Within r2SCAN+rVV10, orthorhombic Ba2ZnSb2 (space group Cmc21, orthorhombic) is found to have a modulus of rigidity of 18.4 GPa, a Young modulus of 46.8 GPa, a Poisson's ratio of 0.27, a calculated density of 5.39 g cm⁻³, a bulk modulus of 33.9 GPa and an A^U of 0.87. Within SCAN, cubic MgNiPtZn (space group F-43m, cubic) (same cell size and shape as MgIrPtZn) is found to have a DOS spin polarization near EF of 19.01 % and a largest atomic spin magnetic moment of 0.458 μB. Within DFT (r2SCAN), the ErPt2/AlGaAs2(110) interface is found to have a γ_int of 0.47 J/m². Within DFT (r2SCAN), rhombohedral La6Ru2RhAu (space group R3, rhombohedral) is found to have a volume-specific absorption cross-section σ_abs/V of a small sphere in H₂O (400–700 nm) of 15 μm²/μm³ and a volume-specific absorption cross-section σ_abs/V of a small sphere in H₂O (700–1350 nm) of 5.0 μm²/μm³.